r2SCAN+D4 gives PBrF₄ (Cmcm, #63) a conventional cell volume (24 atoms) of 438.0 Å³.